First-principles data

Formula; Space group; Theory; Remark; Result
ordered Ge0.75Sn0.25Te; No. 166; BEEF-vdW; doubtful: the gap is so narrow that the bands may be inverted; directional harmonic mean hole mass ⟨1/mh*⟩⁻¹ 0.025 m_e
RaAs2O6; P-31m; GGA-PBEsol; -; "directional harmonic mean hole mass ⟨1/mh*⟩⁻¹ 2.125 m_e; polycrystalline shear modulus in the Voigt-Reuss-Hill approximation 53.98 GPa; Young's modulus (Voigt–Reuss–Hill average) 139.5 GPa; C11 238.2 GPa; C12 91.04 GPa"